Computed values

hydrogen iodide [C2/c] by r2SCAN+rVV10 -> H 1s electron count per atom (filled states) 0.7, occupied H 1s band center relative to the valence band maximum -4.53 eV, I 5p electron count per atom (filled states) 5.1, occupied I 5p band center relative to the valence band maximum -1.68 eV
IrSi3As2 [P1] by r2SCAN (remark: signs depend on the cell's orientation) -> second-harmonic generation coefficient d33 -231 pm/V, second-harmonic generation coefficient d13 -105 pm/V, second-harmonic generation coefficient d16 -18.8 pm/V, second-harmonic generation coefficient d14 -13.9 pm/V, second-harmonic generation coefficient d12 -13.5 pm/V, second-harmonic generation coefficient d11 -10.8 pm/V
AgCu2F5 [P21/m] by r2SCAN+U -> mean Bader atomic volume of silver 17.2 Å^3, mean Bader atomic volume of copper 9.1 Å^3, mean Bader atomic volume of fluorine 13.0 Å^3
Ba4As3 [I-43d] by r2SCAN+rVV10 -> average net Bader charge per Ba atom 1.27 e, average net Bader charge per As atom -1.69 e
lithium nickel oxide [I41/amd] by r2SCAN+U -> atomic volume 8 Å³ per atom
half-Heusler LiMgBi [F-43m], (210)-oriented surface by r2SCAN+rVV10 -> surface formation energy 0.7 J m-2
Ba3Am2O7 [I4/mmm] by HSE06 -> calculated E_gap 0.7 eV
TaNbCo4Mo2 [P-4m2], under biaxial strain of +0.5% in the (001) plane by r2SCAN -> out-of-plane strain normal to (001) -0.721 %